Simulation summary

At the rev-vdW-DF2 level, monoclinic Sb4As2TeS3 [Cm] shows a volume of the conventional unit cell of 518.7 Å³ and a number of formula units Z of 2.